Computed values

r2SCAN gives Y6RuSn2 (P-62m) a density of 5.81 g/cm³.

r2SCAN gives FeAlO3 (No. 148) a density of 4.64 g/cm³, an energy above competing phases of 60 meV/atom and a cohesive energy of 5.79 eV/atom.

r2SCAN predicts that amorphous Co55B19P18Zr8 (remark: a learned potential made the glass) has a density of 7.33 g/cm³.

HSE06 predicts that CdHg2ZnTe4 (R3m) has a density of 6.705 g/cm³, a mean distance to the nearest neighbour of 2.773 Å, a lattice constant a of 4.567 Å, a lattice constant c of 44.80 Å and a mean distance from the Cd site to its 4 nearest neighbours of 2.824 Å.

r2SCAN predicts that Au2HgSiSe4 (No. 31) has a density of 7.470 g/cm³, a mean distance to the nearest neighbour of 2.380 Å, a lattice constant a of 8.043 Å, a lattice constant b of 7.456 Å, a lattice constant c of 6.958 Å and a mean distance from the Au site to its 4 nearest neighbours of 2.736 Å.

r2SCAN predicts that MnCu5AgBe3 (No. 99) has a density of 7.66 g/cm³, a cohesive energy of 3.72 eV/atom and a states at Fermi level of 0.291 per eV per atom.

r2SCAN gives Ta2MoFe6 (P63mc) a density of 10.97 g/cm³, an energy above competing phases of 50 meV/atom, a cohesive energy of 5.53 eV/atom and a states at Fermi level of 0.72 per eV per atom.

PBEsol predicts that Nb3Fe3C (No. 227) has a density of 8.64 g/cm³, an energy above competing phases of 24 meV/atom and a states at Fermi level of 0.89 per eV per atom.

r2SCAN gives non-crystalline iron-zirconium-boron (80 at.% Fe, 5 at.% Zr and 15 at.% B) (remark: a learned potential made the glass) a density of 7.37 g/cm³.

r²SCAN+rVV10 predicts that Si-B-O glass (cation ratio Si:B = 70:30) (remark: a learned potential made the glass) has a density of 2.128 g/cm³, a Young's modulus of 52.766 GPa, a mean coordination of the cations of 3.691, a mean bond length of 1.558 Å and a formation energy of -2.848 eV/atom.

r2SCAN gives Ba2ZrTiSe6 (No. 225) a density of 5.383 g/cm³, a mean distance to the nearest neighbour of 2.759 Å, a lattice constant a of 10.31 Å and a mean distance from the Se site to its 2 nearest neighbours of 2.577 Å.

optB86b-vdW gives CaAg2(CO3)2 (P-1) a density of 4.51 g/cm³ and an energy above competing phases of 29 meV/atom.

r²SCAN+U gives Na4MnO4 (Fmm2) a density of 3.01 g/cm³ and an energy above competing phases of 173 meV/atom.

r²SCAN+U predicts that FeScRuO5 (No. 12) has a density of 5.22 g/cm³ and an energy above competing phases of 72 meV/atom.

r²SCAN+rVV10 predicts that Si-Ge-B-O glass (cation ratio Si:Ge:B = 72:21:7) (remark: a learned potential made the glass) has a density of 2.500 g/cm³, a Young's modulus of 59.240 GPa, a mean coordination of the cations of 3.930, a mean bond length of 1.634 Å and a formation energy of -2.680 eV/atom.

revTPSS gives Ni4GeSi3 (No. 11) a density of 6.76 g/cm³ and a states at Fermi level of 0.25 per eV per atom.

r2SCAN gives Sn5SbTe4 (No. 139) a density of 6.46 g/cm³, an energy above competing phases of 26 meV/atom, a cohesive energy of 2.98 eV/atom and a states at Fermi level of 0.24 per eV per atom.

r2SCAN predicts that non-crystalline calcium-nickel-tantalum (63 at.% Ca, 24 at.% Ni and 13 at.% Ta) (remark: a learned potential made the glass) has a density of 3.362 g/cm³, a mean coordination of 11.964, a mean bond length of 3.445 Å and a formation energy of 0.060 eV/atom.

r2SCAN gives Sm2Pd5Cu5 (No. 38) (spin polarization neglected) a density of 9.73 g/cm³ and a states at Fermi level of 0.373 per eV per atom.

r²SCAN+rVV10 gives germanium-arsenic-antimony-selenium glass (17 at.% Ge, 18 at.% As, 9 at.% Sb and 56 at.% Se) (remark: a learned potential made the glass) a density of 4.559 g/cm³, a Young's modulus of 18.370 GPa, a mean coordination of 2.627, a mean bond length of 2.460 Å and a formation energy of -0.128 eV/atom.

r²SCAN+rVV10 gives CaBeSi (P-6m2) a density of 2.25 g/cm³, a cohesive energy of 4.02 eV/atom and a states at Fermi level of 0.352 per eV per atom.

r2SCAN predicts that VCo3Zn2 (P4/mmm) has a density of 8.686 g/cm³, a mean distance to the nearest neighbour of 2.429 Å, a lattice constant a of 2.870 Å, a lattice constant c of 8.320 Å and a mean distance from the Zn site to its 12 nearest neighbours of 2.595 Å.

r²SCAN+rVV10 predicts that germanium-tellurium-selenium glass (30 at.% Ge, 57 at.% Te and 13 at.% Se) (remark: a learned potential made the glass) has a density of 5.23 g/cm³.

r²SCAN+rVV10 predicts that YRhOsS5 (No. 186) has a density of 5.82 g/cm³, an energy above competing phases of 346 meV/atom, a cohesive energy of 5.08 eV/atom and a states at Fermi level of 0.39 per eV per atom.